Computed values

With r2SCAN+U shifted to the HSE06 gap, we obtain for Rb3VF6 (#2) a photon energy hν at the 1 per micron onset of direct absorption of 7.40 eV, a calculated absorption onset relative to the band gap of 3.69 eV, a photon energy hν at the 10 per micron onset of direct absorption of 7.64 eV, an α_dir(589 nm) of 0.00 per μm and an ideal solar cell efficiency for a 0.5 μm thick absorber with direct absorption only of 0.1 %. With r2SCAN+rVV10 shifted to the HSE06 gap, we obtain for YBrCl2 (C2/m) a photon energy hν at the 1 per micron onset of direct absorption of 5.62 eV, a calculated absorption onset relative to the band gap of 0.29 eV, a photon energy hν at the 10 per micron onset of direct absorption of 5.74 eV, an α_dir(589 nm) of 0.00 per μm and an ideal solar cell efficiency for a 0.5 μm thick absorber with direct absorption only of 0.0 %. Calculations on RbSeO3F (#62) with r2SCAN shifted to the HSE06 gap yield a photon energy hν at the 1 per micron onset of direct absorption of 6.30 eV, a calculated absorption onset relative to the band gap of 0.62 eV, a photon energy hν at the 10 per micron onset of direct absorption of 7.03 eV, an α_dir(589 nm) of 0.00 per μm and an ideal solar cell efficiency for a 0.5 μm thick absorber with direct absorption only of 0.0 %. With r2SCAN+rVV10 shifted to the HSE06 gap, we obtain for TlUBr6 (#9) a photon energy hν at the 1 per micron onset of direct absorption of 3.34 eV, a calculated absorption onset relative to the band gap of 0.58 eV, a photon energy hν at the 10 per micron onset of direct absorption of 3.51 eV, an α_dir(589 nm) of 0.00 per μm and an ideal solar cell efficiency for a 0.5 μm thick absorber with direct absorption only of 2.0 %. Calculations on YAlH6 (#166) with r2SCAN shifted to the HSE06 gap yield a photon energy hν at the 1 per micron onset of direct absorption of 3.77 eV, a calculated absorption onset relative to the band gap of 0.70 eV, a photon energy hν at the 10 per micron onset of direct absorption of 4.11 eV, an α_dir(589 nm) of 0.00 per μm and an ideal solar cell efficiency for a 0.5 μm thick absorber with direct absorption only of 0.3 %. Calculations on Lu4Hf3O12 (#2) with r2SCAN shifted to the HSE06 gap yield a photon energy hν at the 1 per micron onset of direct absorption of 6.25 eV, a calculated absorption onset relative to the band gap of 0.05 eV, a photon energy hν at the 10 per micron onset of direct absorption of 6.73 eV, an α_dir(589 nm) of 0.00 per μm and an ideal solar cell efficiency for a 0.5 μm thick absorber with direct absorption only of 0.0 %. With r2SCAN shifted to the HSE06 gap + spin-orbit coupling, we obtain for CsNaTlBr3 (#11) a photon energy hν at the 1 per micron onset of direct absorption of 3.95 eV, a calculated absorption onset relative to the band gap of 0.16 eV, a photon energy hν at the 10 per micron onset of direct absorption of 4.24 eV, an α_dir(589 nm) of 0.00 per μm and an ideal solar cell efficiency for a 0.5 μm thick absorber with direct absorption only of 0.1 %. With r2SCAN shifted to the HSE06 gap, we obtain for Li2CaGeO4 (I-42m) a photon energy hν at the 1 per micron onset of direct absorption of 6.26 eV, a calculated absorption onset relative to the band gap of 0.08 eV, a photon energy hν at the 10 per micron onset of direct absorption of 6.71 eV, an α_dir(589 nm) of 0.00 per μm and an ideal solar cell efficiency for a 0.5 μm thick absorber with direct absorption only of 0.0 %.